Calculated properties

Mg2ZnO3 in Immm, temperature: 300, mass of: Zn, mass: 24.3 / Boltzmann equation in the hybrid HSE06, with Zn's mass set to 24.3 / share of the lattice thermal conductivity that is tunnelling between modes at 300 K by the Boltzmann equation in HSE06, with one element's mass changed 3.07 % / share of the heat-carrying phonons' scattering that is by four-phonon collisions at 300 K by the Boltzmann equation in HSE06, with one element's mass changed 10.6 % / free path beyond which half of the heat is carried at 300 K by the Boltzmann equation in HSE06, with one element's mass changed 41.6 nm / lattice thermal conductivity along a at 300 K by the Boltzmann equation in HSE06, with one element's mass changed 31.35 W/(m K) / lattice thermal conductivity along b at 300 K by the Boltzmann equation in HSE06, with one element's mass changed 26.77 W/(m K) / lattice thermal conductivity along c at 300 K by the Boltzmann equation in HSE06, with one element's mass changed 28.29 W/(m K)